Computed values

Q: What does r²SCAN give for Tl3Cr2PuS6 (C2/m)?
A: The DOS at the Fermi level (SOC included) is 0.25 per eV per atom.

Task: estimate the r²SCAN result for HfNiIrGa (No. 216).
Answer: DOS at the Fermi level (SOC included) 0.22 per eV per atom

Q: What does r²SCAN give for HgPt2Se3 (P-3m1)?
A: The DOS at the Fermi level (SOC included) is 0.12 per eV per atom.

Q: What does r²SCAN give for LaPtSnH2 (P63/mmc)?
A: The DOS at the Fermi level (SOC included) is 0.23 per eV per atom.

Task: estimate the r²SCAN result for Ta7Fe6B8 (P6/m).
Answer: DOS at the Fermi level (SOC included) 0.25 per eV per atom and cohesive energy including spin-orbit coupling 6.77 eV/atom

Q: What does r²SCAN give for Pt2Cu3Zn (P21/m)?
A: The DOS at the Fermi level (SOC included) is 0.33 per eV per atom and the cohesive energy including spin-orbit coupling is 4.16 eV/atom.

Q: What does r²SCAN give for GdAu (No. 63)?
A: The DOS at the Fermi level (SOC included) is 0.62 per eV per atom.

Task: estimate the r²SCAN result for Au5InGa (No. 123).
Answer: DOS at the Fermi level (SOC included) 0.31 per eV per atom

Task: estimate the r²SCAN result for Fe2Co2NiIrAl2 (No. 115).
Answer: DOS at the Fermi level (SOC included) 0.39 per eV per atom and cohesive energy including spin-orbit coupling 5.03 eV/atom

Q: What does r²SCAN+U give for RbCr2HfO8 (C2/m)?
A: The DOS at the Fermi level (SOC included) is 0.24 per eV per atom.

Q: What does r²SCAN+rVV10 give for Sb3As2 (No. 166)?
A: The DOS at the Fermi level (SOC included) is 0.45 per eV per atom.

Q: What does r²SCAN give for Ti4Ta2C5 (No. 12)?
A: The DOS at the Fermi level (SOC included) is 0.32 per eV per atom and the cohesive energy including spin-orbit coupling is 7.48 eV/atom.

Q: What does r²SCAN give for LaNiIr2Al4 (R-3m)?
A: The DOS at the Fermi level (SOC included) is 0.36 per eV per atom and the cohesive energy including spin-orbit coupling is 5.26 eV/atom.

Q: What does r²SCAN give for Mg3RhIr2In3 (No. 189)?
A: The DOS at the Fermi level (SOC included) is 0.39 per eV per atom.

Q: What does r²SCAN give for Sr2Rh4CuSb3 (No. 115)?
A: The DOS at the Fermi level (SOC included) is 0.62 per eV per atom.

Q: What does r²SCAN+rVV10 give for SrLaI4 (No. 15)?
A: The DOS at the Fermi level (SOC included) is 0.002 per eV per atom.